First-principles data

Within r²SCAN+rVV10, tetragonal Si3Ge (210) [diamond structure (310)] grown on orthorhombic SiSe2 (110) is found to have a separation work of 0.16 J/m^2, a shortest interfacial contact distance of 2.54 Å and a potential step due to the interface dipole of 0.78 eV.